DFT results

* pyrochlore La$_{2}$Ti$_{2}$O$_{7}$ (Fd$\bar{3}$m, #227): r²SCAN+U unit-cell volume (88 atoms) 1137 Å³
* ZrSe$_{3}$ (P2$_{1}$/m, #11): HSEsol unit-cell volume (8 atoms) 190.2 Å³, volume per atom 23.78 Å³
* TaNbN2 (Pm): r2SCAN unit-cell volume (12 atoms) 137.3 Å³, volume per atom 11.44 Å³
* TlCu$_{2}$F$_{5}$ (C2/c, #15): r2SCAN unit-cell volume (32 atoms) 463.7 Å³
* AgAl$_{4}$ (C2/m, #12): EAM (force field) unit-cell volume 166.5 Å³, number of formula units Z 2
* Ca$_{2}$AgScTe$_{4}$ (P2/m, #10): r²SCAN+rVV10 unit-cell volume (8 atoms) 231.9 Å³
* Hg$_{4}$SSe$_{3}$ (Pm, #6): PBEsol unit-cell volume 223.6 Å³, number of formula units Z 1
* PbC (R$\bar{3}$m, #166): LDA unit-cell volume (hexagonal axes) 243.0 Å³, number of formula units Z 6
* alpha-MnSe (Fm$\bar{3}$m, #225): PBE (remark: not the ground state) unit-cell volume (8 atoms) 156.8 Å³, volume per atom 19.60 Å³
* In$_{2}$Al$_{3}$SbAs$_{4}$ (C2, #5): r²SCAN+rVV10 unit-cell volume 516.4 Å³, number of atoms in the cell 20
* BiSbO$_{4}$ (Cmmm, #65): SevenNet-l3i5+D3(BJ) (machine-learned potential) unit-cell volume 171.8 Å³, number of atoms in the cell 12, volume per atom 14.31 Å³
* AgRhO$_{2}$ (R$\bar{3}$m, #166): PBE unit-cell volume (hexagonal axes) 152.9 Å³, number of atoms in the cell 12
* CrIr$_{5}$ (P$\bar{6}$2m, #189): SevenNet-l3i5 (machine-learned potential) unit-cell volume (6 atoms) 84.81 Å³, volume per atom 14.13 Å³
* Y$_{3}$AlO (Pm$\bar{3}$m, #221): r2SCAN unit-cell volume 105.1 Å³, number of atoms in the cell 5
* Gd$_{2}$Ni$_{2}$GeSi (P$\bar{6}$m2, #187): PET-OMat-S (machine-learned potential) unit-cell volume 113.3 Å³, number of formula units Z 1
* TaNbRu (Fmm2, #42): r²SCAN+D3(BJ)+SOC unit-cell volume (12 atoms) 195.5 Å³
* Y$_{7}$Te$_{2}$ (Pnma, #62): r²SCAN+rVV10 unit-cell volume (36 atoms) 1122 Å³
* KNiS$_{6}$I (P312, #149): PBEsol unit-cell volume 230.9 Å³, number of atoms in the cell 9, volume per atom 25.65 Å³
* InGa$_{2}$B$_{2}$Bi$_{5}$ (R3m, #160): MACE-MPA-0 (machine-learned potential) unit-cell volume (hexagonal axes) 847.0 Å³, number of formula units Z 3
* Rb$_{2}$SiF$_{2}$Cl$_{4}$ (C2/m, #12): HSE06 unit-cell volume (Z = 2) 472.2 Å³
* Sr$_{2}$Pd$_{10}$H (Cmm2, #35): r2SCAN unit-cell volume 453.7 Å³, number of atoms in the cell 26
* InAl$_{2}$Sb$_{3}$ (Imm2, #44): PBE unit-cell volume (Z = 2) 382.5 Å³
* CdZn4Te5 (I-4m2): Stillinger-Weber (force field) unit-cell volume 588.9 Å³, number of formula units Z 2
* Lu14ZrTe18 (P1): r²SCAN+rVV10 unit-cell volume (33 atoms) 948.1 Å³
* Li$_{16}$Sr$_{6}$AgSi$_{6}$ (Fm$\bar{3}$m, #225): r2SCAN unit-cell volume (Z = 4) 2435 Å³, volume per atom 20.99 Å³
* KLaIn4I8 (I-4): r²SCAN+rVV10 unit-cell volume (28 atoms) 1081 Å³
* Zr$_{4}$GeO$_{10}$ (R$\bar{3}$m, #166): rigid-ion Morse (force field) unit-cell volume (hexagonal axes, Z = 3) 478.6 Å³
* CoPt$_{7}$ (Fm$\bar{3}$m, #225): PBEsol unit-cell volume (Z = 4) 467.2 Å³
* Ge$_{7}$Si (P3m1, #156): PBE unit-cell volume 186.8 Å³, number of formula units Z 1
* Ti$_{2}$Nb$_{2}$MnFe$_{7}$ (P3m1, #156): PET-OMat-S (machine-learned potential) unit-cell volume 153.8 Å³, number of atoms in the cell 12
* Nb4ZnC2 (P63/mmc): r2SCAN unit-cell volume 201.3 Å³, number of formula units Z 2, volume per atom 14.38 Å³
* K$_{3}$AgCr$_{2}$O$_{8}$ (P$\bar{3}$m1, #164): MACE-MPA-0 (machine-learned potential) unit-cell volume (14 atoms) 239.8 Å³, volume per atom 17.13 Å³